Computed values

Calculations on Nb3V3Rh2 (R32) with r2SCAN yield an avg. Im ε_inter for λ from 800 to 2500 nm of 71.

With r²SCAN+rVV10, we obtain for La3AsNS (No. 11) an avg. Im ε_inter for λ from 800 to 2500 nm of 5.9.

With r²SCAN+rVV10, we obtain for Y6Ge2SiSe3 (C2/m) an avg. Im ε_inter for λ from 800 to 2500 nm of 13.

Calculations on Zr2Ag (P4/nmm) with r2SCAN yield an avg. Im ε_inter for λ from 800 to 2500 nm of 37.